Simulation summary

V₃Fe₄Ga in R3̄m / DFT-r2SCAN / 4p-projected electron count per Ga site in the occupied bands 3.0 / DOS-weighted average of E − EF over occupied Ga 4p states -3.66 eV
Ce₂AmBi₃ in P3̄m1 / r²SCAN+rVV10 / 6s-projected electron count per Bi site in the occupied bands 1.6 / DOS-weighted average of E − EF over occupied Bi 6s states -10.04 eV / 6p-projected electron count per Bi site in the occupied bands 3.6 / DOS-weighted average of E − EF over occupied Bi 6p states -1.50 eV
Mg₃RuO₆ in R3̄ / DFT-r2SCAN / 4d-projected electron count per Ru site in the occupied bands 5.4 / DOS-weighted average of E − EF over occupied Ru 4d states -4.92 eV / 2p-projected electron count per O site in the occupied bands 5.1 / DOS-weighted average of E − EF over occupied O 2p states -2.77 eV
Sr₂Mg₅As₃N₂ in I4/mmm / DFT-r2SCAN / 4s-projected electron count per As site in the occupied bands 1.8 / DOS-weighted average of E − EF over occupied As 4s states -9.61 eV / 4p-projected electron count per As site in the occupied bands 4.8 / DOS-weighted average of E − EF over occupied As 4p states -1.36 eV / 2p-projected electron count per N site in the occupied bands 5.0 / DOS-weighted average of E − EF over occupied N 2p states -2.11 eV
V(PO₄)(OH) in P1̄ / r²SCAN+U / 2p-projected electron count per O site in the occupied bands 5.0 / oxygen 2p band centre (filled states only, valence band top at zero) -3.88 eV
Yb2Mn2O7 in Fd-3m / r²SCAN+U / 5d-projected electron count per Yb site in the occupied bands 1.1 / ytterbium 5d band centre (filled states only, valence band top at zero) -3.54 eV / 4f-projected electron count per Yb site in the occupied bands 13.1 / ytterbium 4f band centre (filled states only, valence band top at zero) -1.40 eV / 3d-projected electron count per Mn site in the occupied bands 4.8 / manganese 3d band centre (filled states only, valence band top at zero) -4.07 eV
Ba₂PdCu₂ in C2/m / DFT-r2SCAN / 5p-projected electron count per Ba site in the occupied bands 6.0 / DOS-weighted average of E − EF over occupied Ba 5p states -13.99 eV / 4d-projected electron count per Pd site in the occupied bands 9.7 / DOS-weighted average of E − EF over occupied Pd 4d states -2.80 eV / 3d-projected electron count per Cu site in the occupied bands 9.9 / DOS-weighted average of E − EF over occupied Cu 3d states -2.74 eV
V₂NiPd₃ in Pmm2 / DFT-r2SCAN / 3d-projected electron count per V site in the occupied bands 3.8 / DOS-weighted average of E − EF over occupied V 3d states -1.86 eV / 3d-projected electron count per Ni site in the occupied bands 8.8 / DOS-weighted average of E − EF over occupied Ni 3d states -1.76 eV / 4d-projected electron count per Pd site in the occupied bands 9.2 / DOS-weighted average of E − EF over occupied Pd 4d states -3.59 eV
Mg6PdSn2 in P-62m / DFT-r2SCAN / 4d-projected electron count per Pd site in the occupied bands 9.7 / DOS-weighted average of E − EF over occupied Pd 4d states -3.38 eV / 5s-projected electron count per Sn site in the occupied bands 1.8 / DOS-weighted average of E − EF over occupied Sn 5s states -7.38 eV / 5p-projected electron count per Sn site in the occupied bands 4.0 / DOS-weighted average of E − EF over occupied Sn 5p states -2.60 eV
CsH₄I₃ in C2/m / r²SCAN+rVV10 / 5p-projected electron count per Cs site in the occupied bands 6.0 / cesium 5p band centre (filled states only, valence band top at zero) -7.57 eV / 1s-projected electron count per H site in the occupied bands 1.0 / hydrogen 1s band centre (filled states only, valence band top at zero) -4.99 eV / 5p-projected electron count per I site in the occupied bands 5.2 / iodine 5p band centre (filled states only, valence band top at zero) -1.43 eV
MnZr₄Te₈ in C2/m / r²SCAN+rVV10 / 5p-projected electron count per Te site in the occupied bands 4.4 / DOS-weighted average of E − EF over occupied Te 5p states -3.21 eV
RbInBr₆ in P1 / r²SCAN+rVV10 / 4p-projected electron count per Rb site in the occupied bands 6.0 / rubidium 4p band centre (filled states only, valence band top at zero) -9.47 eV / 5s-projected electron count per In site in the occupied bands 0.9 / indium 5s band centre (filled states only, valence band top at zero) -5.78 eV / 5p-projected electron count per In site in the occupied bands 1.5 / 4p-projected electron count per Br site in the occupied bands 5.3
Pd2GaAl8 in C2/m / DFT-r2SCAN / 3p-projected electron count per Al site in the occupied bands 2.1 / DOS-weighted average of E − EF over occupied Al 3p states -4.42 eV
K₂CeNpN₄ in P2/m / DFT-r2SCAN / 3p-projected electron count per K site in the occupied bands 6.0 / potassium 3p band centre (filled states only, valence band top at zero) -14.37 eV / 5d-projected electron count per Ce site in the occupied bands 1.7 / cerium 5d band centre (filled states only, valence band top at zero) -2.49 eV / 4f-projected electron count per Ce site in the occupied bands 1.0 / cerium 4f band centre (filled states only, valence band top at zero) -1.16 eV
Y₈P₃SeS₄ in R3̄m / DFT-r2SCAN / 4d-projected electron count per Y site in the occupied bands 2.1 / 3p-projected electron count per P site in the occupied bands 3.9 / DOS-weighted average of E − EF over occupied P 3p states -3.45 eV / 4p-projected electron count per Se site in the occupied bands 4.6 / DOS-weighted average of E − EF over occupied Se 4p states -5.02 eV / 3p-projected electron count per S site in the occupied bands 4.7
BaSr₂IrO₆ in P2₁/c / DFT-r2SCAN / 5p-projected electron count per Ba site in the occupied bands 5.8 / barium 5p band centre (filled states only, valence band top at zero) -11.22 eV / 5d-projected electron count per Ir site in the occupied bands 6.0 / iridium 5d band centre (filled states only, valence band top at zero) -4.82 eV / 2p-projected electron count per O site in the occupied bands 5.1 / oxygen 2p band centre (filled states only, valence band top at zero) -2.36 eV
CsKPtF6 in P-31c / DFT-r2SCAN / 2p-projected electron count per F site in the occupied bands 5.6 / fluorine 2p band centre (filled states only, valence band top at zero) -3.16 eV
Sc₄PdIn₃ in P4/mmm / DFT-r2SCAN / 3d-projected electron count per Sc site in the occupied bands 1.8 / DOS-weighted average of E − EF over occupied Sc 3d states -1.78 eV / 4d-projected electron count per Pd site in the occupied bands 9.3 / DOS-weighted average of E − EF over occupied Pd 4d states -3.81 eV / 5s-projected electron count per In site in the occupied bands 1.2 / DOS-weighted average of E − EF over occupied In 5s states -5.93 eV
Ca₂Pd₃ZnGa₄ in P4̄m2 / DFT-r2SCAN / 4d-projected electron count per Pd site in the occupied bands 9.3 / DOS-weighted average of E − EF over occupied Pd 4d states -3.52 eV / 3d-projected electron count per Zn site in the occupied bands 9.9 / DOS-weighted average of E − EF over occupied Zn 3d states -7.59 eV / 4s-projected electron count per Ga site in the occupied bands 1.3 / DOS-weighted average of E − EF over occupied Ga 4s states -6.51 eV
Cu2HgMnSe4 in I-42m / DFT-r2SCAN / 4p-projected electron count per Se site in the occupied bands 4.8 / DOS-weighted average of E − EF over occupied Se 4p states -2.95 eV
TiRhPtAl in I4̄m2 / DFT-r2SCAN / 3p-projected electron count per Al site in the occupied bands 2.4 / DOS-weighted average of E − EF over occupied Al 3p states -4.20 eV
Au₂GeBi in R3̄m / DFT-r2SCAN / 6s-projected electron count per Bi site in the occupied bands 1.9 / DOS-weighted average of E − EF over occupied Bi 6s states -11.02 eV / 6p-projected electron count per Bi site in the occupied bands 3.1 / DOS-weighted average of E − EF over occupied Bi 6p states -3.31 eV
FeCr₂Te₄ in C2/m / DFT-r2SCAN / 3d-projected electron count per Fe site in the occupied bands 6.6 / DOS-weighted average of E − EF over occupied Fe 3d states -3.40 eV / 3d-projected electron count per Cr site in the occupied bands 4.9 / DOS-weighted average of E − EF over occupied Cr 3d states -2.50 eV / 5s-projected electron count per Te site in the occupied bands 1.8 / DOS-weighted average of E − EF over occupied Te 5s states -11.68 eV
C₇H₇IO₂ in P2₁ / r²SCAN+rVV10 / 2p-projected electron count per C site in the occupied bands 2.7 / carbon 2p band centre (filled states only, valence band top at zero) -4.87 eV / 1s-projected electron count per H site in the occupied bands 0.7 / hydrogen 1s band centre (filled states only, valence band top at zero) -4.89 eV / 2p-projected electron count per O site in the occupied bands 4.6 / oxygen 2p band centre (filled states only, valence band top at zero) -3.29 eV